Calculated properties

rhombohedral Cr3MnNa3S8 [R-3m] was studied in r²SCAN, where its E_form equals -1.18 eV atom⁻¹.